Simulation summary

DFT (r2SCAN) gives Fe3Ni6Si3O16 (Cm, #8) a total magnetic moment of 0.00 μB/formula unit.